1. SnPb₆O₈ (Fm3̄m): PBEsol+D3(BJ) volume of the unit cell 1039 Å³, number of atoms in the cell 60, volume per atom 17.31 Å³
2. BaTm2CuO5 (Pnma): r²SCAN+U volume of the unit cell 473.8 Å³, number of atoms in the cell 36, volume per atom 13.16 Å³
3. Te₂As₂S (C2/m): LDA volume of the unit cell 241.4 Å³, number of atoms in the cell 10, volume per atom 24.14 Å³
4. Ba₂LiNaH₆ (R3̄m): r2SCAN volume of the unit cell (hexagonal axes) 838.8 Å³, number of atoms in the cell 60
5. B₃PAsSb (P3m1): MACE-MPA-0 (machine-learned potential) volume of the unit cell 87.98 Å³, number of atoms in the cell 6
6. hexagonal perovskite Nb₄Ba₅O₁₅: r²SCAN+rVV10 volume of the unit cell 341.3 Å³, number of formula units Z 1
7. Ca4BiSb3Se8F4 (I4mm): SevenNet-l3i5+D3(BJ) (machine-learned potential) volume of the unit cell (40 atoms) 899.8 Å³, volume per atom 22.49 Å³
8. Pd8ZnBi2 (C2/m): r2SCAN volume of the unit cell 370.3 Å³, number of atoms in the cell 22, volume per atom 16.83 Å³